orthorhombic Cs4Mg2SnSi (space group Amm2) by GGA-PBEsol => formation energy -0.07 eV per atom
Ge on (001)-oriented Si0.25Ge0.75 with Ga occupying Ge or Si lattice sites at the interface, 1.59 × 10¹⁴ atoms per square centimeter by HSE (remark: the alloy is an ordered stand-in) => energy relative to the main interface site (in place of Si, in the interior of Si0.25Ge0.75) 0.10 eV, energy relative to the main interface site (in place of Ge, in the first atomic layer of Ge) 0.01 eV, energy relative to the main interface site (in place of Ge, in the second atomic layer of Ge) 0.00 eV, energy relative to the main interface site (in place of Ge, in the interior of Ge) -0.04 eV
trigonal BaSbAsO6 (space group P312), at T = 300 K by r²SCAN => lattice thermal conductivity within one 100 nm grain (a) 7.1 W/(m K), lattice thermal conductivity within one 100 nm grain (b) 7.1 W/(m K), lattice thermal conductivity within one 100 nm grain (c) 2.9 W/(m K)
tetragonal BaMgAg2Al (space group I-4m2), -1% axial strain in the [110] direction by r²SCAN => density of states within about 0.2 eV of the Fermi level 0.531 states/eV per atom, energy relative to the unstrained cell 0.208 meV/atom, uniaxial stress, positive in tension -0.318 GPa
hexagonal CaAgBi (space group P63mc), holes by r2SCAN + SOC (remark: The undoped crystal's own electrons and holes change the coefficient by 10 μV/K or more up to 10²⁰ per cm³ at 300 K, up to 10²⁰ at 600 K and up to 10²⁰ at 900 K, and the second set's often at heavier doping and lower temperature too. Those values, of which some even have their sign reversed, hang on the overlap, and on giving electrons and holes the same relaxation time. r2SCAN can close a real gap. HSE06 gives these bands no gap) => Seebeck coefficient at 300 K (doping 1e+18 per cm³) -44 μV/K, Seebeck coefficient at 300 K (doping 1e+19 per cm³) -41 μV/K, Seebeck coefficient at 300 K (doping 1e+20 per cm³) 13 μV/K
SrWO4 (001) covered by YbIn (100) by r2SCAN+rVV10 with HSE06 band edges (remark: this method failed a lab check: a barrier's change between two metals on one substrate) => electron barrier 0.48 eV, hole barrier 5.47 eV
rhombohedral NaN3 by r2SCAN + SOC => valence spin splitting 0.00 meV, valence spin splitting coefficient α 0.00 eV Å, conduction spin splitting 0.00 meV, conduction spin splitting coefficient α 0.00 eV Å
triclinic FeGeSi30 (space group P1) by r²SCAN => elastic constant (C44) 52.4 GPa, elastic constant (C55) 72.2 GPa, elastic constant (C66) 70.0 GPa, elastic constant (C14) -4.8 GPa, elastic constant (C15) -8.1 GPa, elastic constant (C16) -10.3 GPa
triclinic C14H14N4O6 (space group P-1) by PBEsol+D3(BJ) => theoretical band gap 1.70 eV
Cu3(TeO3)2Br2 (space group C2/m), at 300 K by r2SCAN+rVV10 => frequency below which heat is carried in 100 nm grains (50%) 43 cm-1, frequency below which heat is carried in 100 nm grains (90%) 176 cm-1
Mn2RuN (space group R3m) by r²SCAN => states at the Fermi level 0.57 per eV per atom
orthorhombic BaSiO3, Fe_{Si} center by r2SCAN, against HSE06's band edges => defect's donor level, below the conduction-band bottom 5.01 eV, defect's acceptor level, above the valence-band top 2.65 eV, defect's deepest level, from the nearer band edge 2.65 eV
monoclinic InCrF3 (space group C2/m) by r2SCAN+U+rVV10 => volume 15.3 Å³ per atom
orthorhombic Fe3N (space group C2221), (110)-oriented surface, outermost layer Fe, subsurface FeN by r²SCAN => outer atoms move out from slab middle (Fe) -0.32 Å
orthorhombic ThGe2 (space group Cmmm) by r²SCAN => reflectance (450 nm) 51 %, reflectance (550 nm) 51 %, reflectance (633 nm) 50 %, reflectance (650 nm) 51 %
orthorhombic Y3SbP (space group Pnma) by r2SCAN+rVV10 => nearest neighbours (Y–P) 2.64 Å, nearest neighbours (Y–Sb) 3.19 Å